Simulation summary

## FeCoNiSi2P4 (P-1, No. 2)
r²SCAN results
unit-cell volume (18 atoms): 233.5 Å³
volume per atom: 12.97 Å³

## CoHfF6 (Cmme)
PBE+U results
unit-cell volume (Z = 4): 378.2 Å³

## LaAsS (Pnma)
mBEEF results
unit-cell volume: 286.1 Å³
number of atoms in the cell: 12
volume per atom: 23.84 Å³

## CrV4S8 (P6_3/mmc, No. 194)
r²SCAN results
unit-cell volume: 425.9 Å³
number of atoms in the cell: 26